First-principles data

At the DFT (r2SCAN) level, trigonal Ge1 O6 Pd1 Te1 in P312 shows a magnetic moment per formula unit of 0.00 μB. According to r2SCAN+rVV10, BaCrO3Cl2 in P1 has a magnetic moment per formula unit of 0.00 μB. At the DFT (r2SCAN) level, orthorhombic Ni1 Sc5 Sn1 Tl2 in Cmcm shows a magnetic moment per formula unit of 0.00 μB. At the DFT (r2SCAN) level, orthorhombic B1 Ge1 Nb1 in Cmcm shows a magnetic moment per formula unit of 0.00 μB. At the DFT (r2SCAN) level, Ca2Pd3Zn in R-3m shows a magnetic moment per formula unit of 0.00 μB. At the PBEsol+SOC level, tetragonal Al1 Co2 Si1 in P4/mmm shows a magnetic moment per formula unit of 1.11 μB. At the DFT (r2SCAN) level, Cu2ZnCl4 in Fd-3m shows a magnetic moment per formula unit of 0.00 μB. At the WC+SOC level, hexagonal Co1 Rh1 in P-6m2 shows a magnetic moment per formula unit of 2.37 μB. At the DFT (r2SCAN) level, BaMn2NHTe2 in Imm2 shows a magnetic moment per formula unit of 0.00 μB. At the DFT (r2SCAN) level, monoclinic B3 N1 Ta5 in P2<sub>1</sub>/m shows a magnetic moment per formula unit of 0.00 μB. According to r2SCAN+rVV10, PbCdCl4 in I41/amd has a magnetic moment per formula unit of 0.00 μB. According to vdW-DF3-opt2, BaMn2P2 in I4/mmm has a magnetic moment per formula unit of 2.81 μB. At the vdW-DF-cx level, cubic Ag1 F6 Mn1 Rb2 in Fm-3m (remark: another spin order may be lower) shows a magnetic moment per formula unit of 4.0 μB. At the DFT (r2SCAN) level, orthorhombic Pd5 V1 in Cmmm (remark: other calculations of this phase find no net moment) shows a magnetic moment per formula unit of 1.40 μB. According to DFT (r2SCAN), NaBaCoH6 in P63mc has a magnetic moment per formula unit of 0.00 μB. According to DFT (r2SCAN), tetragonal Bi1 Mn1 O8 Pa2 in I-4 has a magnetic moment per formula unit of 4.00 μB.